Calculated properties

We ran MS2 on L12 NbRh$_3$ and found that its unit-cell volume is 57.41 Å³, its number of atoms in the cell is 4 and its volume per atom is 14.35 Å³.

When ZnCeFrTe3 in Cmcm is calculated with r2SCAN+rVV10, the unit-cell volume is 922.8 Å³ and the number of atoms in the cell is 24.

When MnFeO$_2$ in Cc, monoclinic is calculated with r2SCAN, the unit-cell volume (Z = 4) is 191.5 Å³.

We ran HSE06 on La6N4SO in C2/m and found that its unit-cell volume is 462.9 Å³ and its number of formula units Z is 2.

When ordered In$_{0.8}$Al$_{0.2}$As in Cm, monoclinic is calculated with PBEsol, the unit-cell volume (20 atoms) is 538.4 Å³.

When Sr$_2$SnO$_2$Se$_2$ in C2/m, monoclinic is calculated with PBEsol, the unit-cell volume is 295.0 Å³, the number of formula units Z is 2 and the volume per atom is 21.07 Å³.

When BaB$_6$ (barium boride) in Pm$\bar{3}$m, cubic is calculated with revPBE, the unit-cell volume (Z = 1) is 79.10 Å³.

When CuZnBi in Cmcm, orthorhombic is calculated with r2SCAN+rVV10, the unit-cell volume (12 atoms) is 240.4 Å³ and the volume per atom is 20.03 Å³.

We ran RPBE on Co in Fm-3m and found that its unit-cell volume is 44.98 Å³, its number of atoms in the cell is 4 and its volume per atom is 11.24 Å³.

When BaCd$_2$Ge$_2$ in Fmmm, orthorhombic is calculated with PET-OMat-S (machine-learned potential), the unit-cell volume is 522.0 Å³ and the number of atoms in the cell is 20.

When MgZnSnO4 in P4122 is calculated with r2SCAN, the unit-cell volume is 320.6 Å³ and the number of formula units Z is 4.

When ZnInAlS$_4$ in I$\bar{4}$, tetragonal is calculated with r2SCAN, the unit-cell volume is 318.0 Å³, the number of atoms in the cell is 14 and the volume per atom is 22.72 Å³.